Computed values

rhombohedral ZnAlSbTe (R3m, no. 160) was studied in a learned potential, quasi-harmonic to first order, at constant pressure, without any electrons' part, on a structure that the potential relaxed and DFT didn't, where its heat capacity at constant pressure at 300 K by a learned potential equals 93.6 J/(mol K). tetragonal Hf<sub>3</sub>GeO<sub>8</sub> (I-42m, no. 121) was studied in a learned potential, quasi-harmonic to first order, at constant pressure, without any electrons' part, on a structure that the potential relaxed and DFT didn't, where its heat capacity at constant pressure at 300 K by a learned potential equals 220 J/(mol K). orthorhombic BeSiN<sub>2</sub> (Pna2<sub>1</sub>, no. 33) was studied in a learned potential, quasi-harmonic to first order, at constant pressure, without any electrons' part, on a structure that the potential relaxed and DFT didn't, where its heat capacity at constant pressure at 300 K by a learned potential equals 50.4 J/(mol K). B19 WIr was studied in a learned potential, quasi-harmonic to first order, at constant pressure, without any electrons' part, on a structure that the potential relaxed and DFT didn't, where its heat capacity at constant pressure at 300 K by a learned potential equals 48.2 J/(mol K). Within a learned potential, quasi-harmonic to first order, at constant pressure, without any electrons' part, on a structure that the potential relaxed and DFT didn't, cubic SiOS (I-43m, no. 217) is found to have a heat capacity at constant pressure at 300 K by a learned potential of 52.2 J/(mol K). calcite-type AlBO<sub>3</sub> (R-3c, no. 167) was studied in a learned potential, quasi-harmonic to first order, at constant pressure, without any electrons' part, on a structure that the potential relaxed and DFT didn't, where its heat capacity at constant pressure at 300 K by a learned potential equals 69.0 J/(mol K). Within a learned potential, quasi-harmonic to first order, at constant pressure, on a structure that the potential relaxed and DFT didn't, cubic Sr<sub>6</sub>Mg<sub>23</sub>Ag (Fm-3m, no. 225) is found to have a heat capacity at constant pressure at 300 K by a learned potential of 738 J/(mol K). Within a learned potential, quasi-harmonic to first order, at constant pressure, without any electrons' part, on a structure that the potential relaxed and DFT didn't, cubic Ti<sub>3</sub>Fe<sub>2</sub>Ga (Fd-3m, no. 227) is found to have a heat capacity at constant pressure at 300 K by a learned potential of 139.8 J/(mol K).